CsCl-type LuRh was studied in DFT (PBE), where its unit cell volume equals 37.96 Å³, its number of atoms in the cell equals 2 and its volume per atom equals 18.98 Å³. Hg (space group R-3m) was studied in DFT (PBEsol), where its unit cell volume (hexagonal axes, 3 atoms) equals 73.59 Å³ and its volume per atom equals 24.53 Å³. Within SevenNet-0+D3(BJ) (machine-learned potential), alpha-cesium lead triiodide is found to have a volume of the conventional unit cell of 250.2 Å³, a number of atoms in the cell of 5 and a volume per atom of 50.04 Å³. In2AlP3 (space group I-4m2) was studied in MACE-MPA-0 (machine-learned potential), where its unit-cell volume (Z = 2) equals 293.9 Å³. Within MACE-MPA-0 (machine-learned potential), Au2BiGaO4 (space group P-3m1) is found to have a cell volume V of 124.1 Å³ and a number of atoms in the cell of 8. Within r2SCAN meta-GGA, lanthanum gold mercury silicide (La2AuHgSi2) (space group P-6m2) is found to have a unit-cell volume of 145.3 Å³ and a number of atoms in the cell of 6. Within r2SCAN meta-GGA, InAl3As3P (space group Amm2) is found to have a unit cell volume of 376.1 Å³ and a number of formula units Z of 2. intermetallic CsRb3Au4 (space group R-3m) was studied in HSE06 hybrid DFT, where its conventional cell volume (hexagonal axes) equals 919.1 Å³ and its number of formula units Z equals 3. titanium platinum germanide (Ti2PtGe2) (space group P4/mbm) was studied in HSE06 hybrid DFT, where its unit cell volume equals 155.5 Å³ and its number of atoms in the cell equals 10. CaBiInBr6 (space group P-31c) was studied in r2SCAN+rVV10, where its volume of the unit cell (Z = 2) equals 648.4 Å³. Within PBE+D3, NaLaPI (space group P4/mmm) is found to have a cell volume of 117.7 Å³, a number of atoms in the cell of 4 and a volume per atom of 29.43 Å³. Within r2SCAN+rVV10, RbBC7 (space group Ama2) is found to have a conventional cell volume of 493.9 Å³ and a number of atoms in the cell of 36. barium silver chromium selenide (BaAgCrSe3) (space group P21/m) was studied in r2SCAN meta-GGA, where its unit-cell volume (12 atoms) equals 290.8 Å³. Within r2SCAN meta-GGA, CdIn4P4Se (space group R3m) is found to have a conventional cell volume (hexagonal axes, 30 atoms) of 789.4 Å³. C18H10Cl2 (space group P-1) was studied in HSE06+D3(BJ), where its volume of the unit cell (60 atoms) equals 624.8 Å³. iridium nickel silicide (IrNiSi4) (space group P4/mmm) was studied in HSE06 hybrid DFT, where its cell volume equals 84.26 Å³ and its number of formula units Z equals 1. Within SevenNet-l3i5 (machine-learned potential), Rh4NiIn5 (space group P4/mmm) is found to have a unit cell volume of 168.0 Å³, a number of formula units Z of 1 and a volume per atom of 16.80 Å³. Within r2SCAN meta-GGA, barium iridium oxide (Ba2Ir3O8) (space group C2/m) is found to have a cell volume V of 393.1 Å³ and a number of formula units Z of 2. Sr2MgIn (space group Fm-3m) was studied in r2SCAN meta-GGA, where its conventional cell volume equals 551.8 Å³ and its number of atoms in the cell equals 16. Within WC, zirconium nitride (space group P63/mmc) is found to have a volume of the conventional unit cell (Z = 2) of 47.06 Å³. dhcp palladium (space group P63/mmc) was studied in EAM (force field), where its unit-cell volume equals 58.82 Å³ and its number of atoms in the cell equals 4. orthorhombic InS (space group Pnnm) was studied in DFT (PBEsol), where its volume of the conventional unit cell equals 183.5 Å³ and its number of formula units Z equals 4. LiNa2BN2 (space group I4/mmm) was studied in DFT (PBEsol), where its unit cell volume equals 160.7 Å³, its number of formula units Z equals 2 and its volume per atom equals 13.39 Å³. intermetallic CaRhIn4 (space group Pmma) was studied in r2SCAN meta-GGA, where its unit cell volume equals 276.1 Å³ and its number of formula units Z equals 2.